First-principles data

Task: estimate the PBE+U result for La3Sb3V2O14 in P1, No. 1.
Answer: volume of the conventional unit cell (22 atoms) 302.1 Å³

Q: What does HSE give for LaAu4Zn3 in P4/mmm, No. 123?
A: The conventional cell volume is 163.6 Å³ and the number of formula units Z is 1.

Q: What does PBE+D3(BJ) give for MoNbSe4 in P-6m2, No. 187?
A: The cell volume V is 122.0 Å³, the number of atoms in the cell is 6 and the volume per atom is 20.33 Å³.

Q: What does HSE give for Zr6PtSb2 in P-62m, No. 189?
A: The cell volume is 196.0 Å³ and the number of atoms in the cell is 9.